Computed values

La3Sc5O12 [Ia-3d], at 300 K; r2SCAN; median mean free path of heat-carrying phonons: 79 nm; median vg of heat-carrying phonons: 3.3 km/s; κ-weighted median phonon relaxation time: 20 ps
SrMg2N2 [P-3m1]; r2SCAN; energy spacing of the two uppermost valence bands: 0.00 eV
Gd2Zr2O7 [C2/m]; r2SCAN; elastic constant C11: 264 GPa; elastic constant C12: 99.4 GPa; elastic constant C13: 97.9 GPa; elastic constant C22: 116 GPa; elastic constant C23: 75.4 GPa; elastic constant C33: 155 GPa
PbNa2GeO4 [I222]; MACE-MPA-0 (machine-learned potential); average volume per atom: 14.6 Å³ per atom
PrSeBr [P21/c]; r²SCAN+rVV10; shear modulus G: 19 GPa; Young's modulus (Y): 48 GPa
Rb2SrUSe4 [P2/m]; r²SCAN+rVV10; principal component of the electric field gradient at the strontium site: 2.69 ×10²¹ V/m²; asymmetry parameter of the electric field gradient at Sr: 0.75; Sr quadrupolar coupling constant CQ (absolute value): 19.8 MHz; frequency of the uppermost Sr NQR line: 3.15 MHz
Y2CuAl3 [Cm]; MACE-MPA-0 (machine-learned potential); wavenumber of the lowest-lying optical phonon at the Brillouin zone centre (negative if imaginary): 70.33 cm-1
Sr6SeS5 [C2/m], La on Sr's site, site 4i at 0.25 0 0.75, in the growth that favours it most; r²SCAN+rVV10 with HSE06 band edges; formation energy in the +1 charge state with the Fermi level at the valence band maximum: -2.62 eV; formation energy in the 0 charge state with the Fermi level at the valence band maximum: 0.68 eV